r²SCAN predicts that Ge4La2Pd3Ru (P-4m2, #115) has a unit cell volume (10 atoms) of 191.6 Å³. PET-MAD-S 1.6 (machine-learned potential) gives Ga3Lu (Pm-3m, #221) a unit cell volume of 71.73 Å³ and a number of atoms in the cell of 4. r²SCAN gives MgMn2MoO6 (R3) a unit cell volume (hexagonal axes, 30 atoms) of 325.5 Å³. r2SCAN+D4 gives Li2(OH)Cl (P4mm) a unit cell volume of 56.70 Å³, a number of atoms in the cell of 5 and a volume per atom of 11.34 Å³. r²SCAN gives Cd8S6SeTe (Pm, #6) a unit cell volume (16 atoms) of 431.7 Å³. r2SCAN+rVV10 predicts that CSc4Se3 (I4/mmm, #139) has a unit cell volume of 297.0 Å³ and a number of formula units Z of 2. WC gives CaS3Zn2 (C2/m, #12) a unit cell volume of 433.0 Å³ and a number of atoms in the cell of 24. MACE-MPA-0 (machine-learned potential) predicts that Ba4Ca2HfO8 (I4/mmm, #139) has a unit cell volume (Z = 2) of 587.3 Å³. r²SCAN gives Pr7CrNb8O32 (C2) a unit cell volume of 1278 Å³, a number of formula units Z of 2 and a volume per atom of 13.31 Å³. PBE gives Co2Ge2Pd4Si (Pm, #6) a unit cell volume of 128.6 Å³ and a number of atoms in the cell of 9. r2SCAN+rVV10 gives Ba3ORh (Pnma, #62) a unit cell volume (20 atoms) of 555.6 Å³. vdW-DF-cx predicts that ClRhS (P-3m1, #164) has a unit cell volume (6 atoms) of 110.2 Å³. PBEsol gives cinnabar-type HgSe (P3121) a unit cell volume (Z = 3) of 151.4 Å³ and a volume per atom of 25.23 Å³. r²SCAN predicts that CaN2Sn (R-3m, #166) has a unit cell volume (hexagonal axes) of 156.7 Å³, a number of atoms in the cell of 12 and a volume per atom of 13.06 Å³. r²SCAN gives Ba2O (Pa-3, #205) a unit cell volume (Z = 4) of 332.9 Å³. optB88-vdW gives Sb2S3 (antimony sulfide) (Pmn2_1, #31) a unit cell volume (10 atoms) of 300.4 Å³. r2SCAN+rVV10 predicts that HfAu3 (Pmmn) has a unit cell volume of 141.6 Å³, a number of formula units Z of 2 and a volume per atom of 17.70 Å³. PBEsol predicts that Mn4NbSc (P4/mmm, #123) has a unit cell volume (6 atoms) of 79.19 Å³. LDA predicts that LiPd2Sn (Fm-3m, #225) has a unit cell volume of 237.4 Å³ and a number of atoms in the cell of 16. r²SCAN predicts that GaMnRh2 (Fm-3m, #225) has a unit cell volume of 218.2 Å³ and a number of formula units Z of 4. Stillinger-Weber (force field) predicts that CdSe2Te2Zn3 (Pm, #6) has a unit cell volume of 213.5 Å³ and a number of formula units Z of 1. PET-OMat-S (machine-learned potential) predicts that GaHf3Mn2Sb2Zr (Amm2, #38) (remark: not the ground state) has a unit cell volume (18 atoms) of 370.8 Å³ and a volume per atom of 20.60 Å³. r2SCAN+D3(BJ) predicts that NbOI3 (niobium oxytriiodide) (C2, #5) has a unit cell volume of 632.1 Å³ and a number of atoms in the cell of 20. r2SCAN+D3(BJ) gives AgGaP2Se6 (P-31c, #163) a unit cell volume of 468.3 Å³, a number of formula units Z of 2 and a volume per atom of 23.41 Å³.